Crystal & Space group & Method & Real part of the dielectric constant at a wavelength of 633 nm & Imaginary permittivity ε″ at 633 nm \\
\hline
Y2TiRuSi2 & P-4m2 & r²SCAN & -1.2 & 18 \\
Ga2Pt2FeMnTi2 & No. 115 & r²SCAN & 8.3 & 21 \\
SrBi2Sb & P4/mmm & r²SCAN+rVV10 & -22 & 17 \\
BiRhSb & No. 14 & r²SCAN & 9.7 & 25 \\
BiIrMg & No. 216 & r²SCAN & -3.5 & 15 \\
Mg2Sc4Y & No. 65 & r²SCAN & -5.3 & 13 \\
Sn5InLa2 & No. 55 & r²SCAN & -16 & 21 \\
ScSrGe & No. 129 & r²SCAN & 11 & 16 \\